DFT results

r2SCAN+U shifted to the HSE06 gap predicts that K2Fe(TeO4)2·2H2O (#2) has a static refractive index n(0) of 1.75, an ion-clamped dielectric constant of 3.06, a refractive index at 589 nm of 1.82, an optical anisotropy Δn in the long-wavelength limit of 0.068, a birefringence at 589 nm of 0.148 and a direct absorption onset at α = 1 μm⁻¹ of 2.28 eV.
r2SCAN+rVV10 shifted to the HSE06 gap gives Cs2Hg3Cl8 (#12) a static refractive index n(0) of 1.75, an ion-clamped dielectric constant of 3.06, a refractive index at 589 nm of 1.79, an optical anisotropy Δn in the long-wavelength limit of 0.169, a birefringence at 589 nm of 0.185 and a V_d of 28.
r2SCAN shifted to the HSE06 gap gives LiBaNpN3 (#63) a static refractive index n(0) of 2.72, an ion-clamped dielectric constant of 7.39, a refractive index at 589 nm of 2.96, an optical anisotropy Δn in the long-wavelength limit of 0.451, a birefringence at 589 nm of 0.589 and a direct absorption onset at α = 1 μm⁻¹ of 2.72 eV.
r2SCAN+rVV10 shifted to the HSE06 gap predicts that Tl2CeGeSe4 (#10) has a static refractive index n(0) of 3.42, an ion-clamped dielectric constant of 11.7, a refractive index at 589 nm of 4.01, an optical anisotropy Δn in the long-wavelength limit of 0.123, a birefringence at 589 nm of 0.468 and a direct absorption onset at α = 1 μm⁻¹ of 1.08 eV.
r2SCAN shifted to the HSE06 gap predicts that CaAg2NpS4 (I-4m2) has a static refractive index n(0) of 3.11, an ion-clamped dielectric constant of 9.70, a refractive index at 589 nm of 2.75, an optical anisotropy Δn in the long-wavelength limit of 0.329, a birefringence at 589 nm of 0.006 and a direct absorption onset at α = 1 μm⁻¹ of 0.62 eV.
r2SCAN shifted to the HSE06 gap predicts that FrNa2NbO4 (#121) has a static refractive index n(0) of 1.76, an ion-clamped dielectric constant of 3.09, a refractive index at 589 nm of 1.79, an optical anisotropy Δn in the long-wavelength limit of 0.013, a birefringence at 589 nm of 0.013 and a V_d of 39.
r2SCAN shifted to the HSE06 gap predicts that CuGeO3 (#2) has a static refractive index n(0) of 1.88, an ion-clamped dielectric constant of 3.55, a refractive index at 589 nm of 1.92, an optical anisotropy Δn in the long-wavelength limit of 0.148, a birefringence at 589 nm of 0.168 and a V_d of 30. Experiment gives CuGeO3 (Pmma) an electronic permittivity of 3 (along y).
r2SCAN+U+rVV10 shifted to the HSE06 gap predicts that FrCoBr3 (P63/mmc) has a static refractive index n(0) of 1.87, an ion-clamped dielectric constant of 3.49, a refractive index at 589 nm of 1.91, an optical anisotropy Δn in the long-wavelength limit of 0.028, a birefringence at 589 nm of 0.032 and a V_d of 30.
r2SCAN shifted to the HSE06 gap predicts that Cs2LiF3 (#12) has a static refractive index n(0) of 1.51, an ion-clamped dielectric constant of 2.28, a refractive index at 589 nm of 1.52, an optical anisotropy Δn in the long-wavelength limit of 0.006, a birefringence at 589 nm of 0.006 and a V_d of 80.
r2SCAN+U+rVV10 shifted to the HSE06 gap predicts that RbKNiBr4 (P21/m) has a static refractive index n(0) of 1.74, an ion-clamped dielectric constant of 3.03, a refractive index at 589 nm of 1.78, an optical anisotropy Δn in the long-wavelength limit of 0.047, a birefringence at 589 nm of 0.056 and a V_d of 22.
r2SCAN shifted to the HSE06 gap gives KLa2OsO6 (#14) a static refractive index n(0) of 2.10, an ion-clamped dielectric constant of 4.40, a refractive index at 589 nm of 2.17, an optical anisotropy Δn in the long-wavelength limit of 0.073, a birefringence at 589 nm of 0.097 and a V_d of 16.
r2SCAN+rVV10 shifted to the HSE06 gap gives C14H14CuN2O6 (#2) a static refractive index n(0) of 1.63, an ion-clamped dielectric constant of 2.66, a refractive index at 589 nm of 1.65, an optical anisotropy Δn in the long-wavelength limit of 0.098, a birefringence at 589 nm of 0.101 and a V_d of 38.
r2SCAN shifted to the HSE06 gap predicts that KNiScS3 (P21/m) has a static refractive index n(0) of 2.94, an ion-clamped dielectric constant of 8.62, an optical anisotropy Δn in the long-wavelength limit of 1.595, a birefringence at 589 nm of 1.910 and a direct absorption onset at α = 1 μm⁻¹ of 1.45 eV.
r2SCAN shifted to the HSE06 gap gives K2NaRuF6 (P21/c) a static refractive index n(0) of 1.50, an ion-clamped dielectric constant of 2.24, a refractive index at 589 nm of 1.51, an optical anisotropy Δn in the long-wavelength limit of 0.015, a birefringence at 589 nm of 0.016 and a direct absorption onset at α = 1 μm⁻¹ of 4.12 eV.
r2SCAN shifted to the HSE06 gap predicts that TbHoO2(CN2) (P3m1) has a static refractive index n(0) of 1.95, an ion-clamped dielectric constant of 3.81, a refractive index at 589 nm of 1.99, an optical anisotropy Δn in the long-wavelength limit of 0.322, a birefringence at 589 nm of 0.352 and a V_d of 38.
r2SCAN shifted to the HSE06 gap gives NaPdIO6 (#163) a static refractive index n(0) of 2.16, an ion-clamped dielectric constant of 4.65, a refractive index at 589 nm of 2.27, an optical anisotropy Δn in the long-wavelength limit of 0.314, a birefringence at 589 nm of 0.386 and a V_d of 13.
r2SCAN shifted to the HSE06 gap + SOC predicts that ordered NaI0.8Cl0.2 (#139) has a static refractive index n(0) of 1.80, an ion-clamped dielectric constant of 3.25, a refractive index at 589 nm of 1.85, an optical anisotropy Δn in the long-wavelength limit of 0.003, a birefringence at 589 nm of 0.003 and a V_d of 26.
r2SCAN shifted to the HSE06 gap predicts that SrGe2F11 (#46) has a static refractive index n(0) of 1.45, an ion-clamped dielectric constant of 2.11, a refractive index at 589 nm of 1.50, an optical anisotropy Δn in the long-wavelength limit of 0.242, a birefringence at 589 nm of 0.346 and a V_d of 8.5.
r2SCAN shifted to the HSE06 gap gives BaSrZnF6 (#163) a static refractive index n(0) of 1.44, an ion-clamped dielectric constant of 2.07, a refractive index at 589 nm of 1.44, an optical anisotropy Δn in the long-wavelength limit of 0.012, a birefringence at 589 nm of 0.012 and a V_d of 94.
r2SCAN+rVV10 shifted to the HSE06 gap predicts that RbCe2SbS8 (#8) has a static refractive index n(0) of 2.64, an ion-clamped dielectric constant of 6.99, a refractive index at 589 nm of 3.42, an optical anisotropy Δn in the long-wavelength limit of 0.387, a birefringence at 589 nm of 0.862 and a direct absorption onset at α = 1 μm⁻¹ of 1.95 eV.
r2SCAN+U+rVV10 shifted to the HSE06 gap predicts that Rb2CrI2Cl2 (Cmce) has a static refractive index n(0) of 1.85, an ion-clamped dielectric constant of 3.41, a refractive index at 589 nm of 1.94, an optical anisotropy Δn in the long-wavelength limit of 0.003, a birefringence at 589 nm of 0.066 and a V_d of 7.5.
r2SCAN+U shifted to the HSE06 gap gives SmCrTeO6 (#163) a static refractive index n(0) of 1.93, an ion-clamped dielectric constant of 3.74, a refractive index at 589 nm of 1.97, an optical anisotropy Δn in the long-wavelength limit of 0.070, a birefringence at 589 nm of 0.078 and a V_d of 40.
r2SCAN+U+rVV10 shifted to the HSE06 gap predicts that C2H7FeO8P (P21/c) has a static refractive index n(0) of 1.67, an ion-clamped dielectric constant of 2.78, a refractive index at 589 nm of 1.69, an optical anisotropy Δn in the long-wavelength limit of 0.137, a birefringence at 589 nm of 0.143 and a V_d of 54.
r2SCAN shifted to the HSE06 gap gives NaCa2LaO4 (#10) a static refractive index n(0) of 1.86, an ion-clamped dielectric constant of 3.46, a refractive index at 589 nm of 1.89, an optical anisotropy Δn in the long-wavelength limit of 0.059, a birefringence at 589 nm of 0.063 and a V_d of 37.
r2SCAN+rVV10 shifted to the HSE06 gap predicts that C12H10N2O (Pc) has a static refractive index n(0) of 1.84, an ion-clamped dielectric constant of 3.38, a refractive index at 589 nm of 1.90, an optical anisotropy Δn in the long-wavelength limit of 0.251, a birefringence at 589 nm of 0.288 and a V_d of 16.
r2SCAN+rVV10 shifted to the HSE06 gap gives ZrGeSe3S (#36) a static refractive index n(0) of 2.96, an ion-clamped dielectric constant of 8.76, a refractive index at 589 nm of 3.44, an optical anisotropy Δn in the long-wavelength limit of 0.250, a birefringence at 589 nm of 0.737 and a direct absorption onset at α = 1 μm⁻¹ of 1.67 eV.
r2SCAN+rVV10 shifted to the HSE06 gap predicts that AlPS4 (#16) has a static refractive index n(0) of 2.06, an ion-clamped dielectric constant of 4.23, a refractive index at 589 nm of 2.12, an optical anisotropy Δn in the long-wavelength limit of 0.085, a birefringence at 589 nm of 0.090 and a V_d of 24.
r2SCAN shifted to the HSE06 gap gives ordered Cd0.5Zn0.5S (#115) a static refractive index n(0) of 2.30, an ion-clamped dielectric constant of 5.27, a refractive index at 589 nm of 2.43, an optical anisotropy Δn in the long-wavelength limit of 0.019, a birefringence at 589 nm of 0.014 and a direct absorption onset at α = 1 μm⁻¹ of 2.58 eV.
r2SCAN shifted to the HSE06 gap predicts that LiMgHgF6 (#15) has a static refractive index n(0) of 2.20, an ion-clamped dielectric constant of 4.85, an optical anisotropy Δn in the long-wavelength limit of 0.309, a birefringence at 589 nm of 1.274 and a direct absorption onset at α = 1 μm⁻¹ of 1.58 eV.
r2SCAN+U shifted to the HSE06 gap gives ZnCrO(PO4) (#15) a static refractive index n(0) of 1.81, an ion-clamped dielectric constant of 3.28, a refractive index at 589 nm of 1.84, an optical anisotropy Δn in the long-wavelength limit of 0.124, a birefringence at 589 nm of 0.134 and a V_d of 44.
r2SCAN+rVV10 shifted to the HSE06 gap gives C7H4O2SZn (#15) a static refractive index n(0) of 1.86, an ion-clamped dielectric constant of 3.46, a refractive index at 589 nm of 1.92, an optical anisotropy Δn in the long-wavelength limit of 0.337, a birefringence at 589 nm of 0.383 and a V_d of 19.
r2SCAN shifted to the HSE06 gap predicts that Na2AuH5 (#107) has a static refractive index n(0) of 2.00, an ion-clamped dielectric constant of 4.00, a refractive index at 589 nm of 2.14, an optical anisotropy Δn in the long-wavelength limit of 0.151, a birefringence at 589 nm of 0.263 and a direct absorption onset at α = 1 μm⁻¹ of 2.75 eV.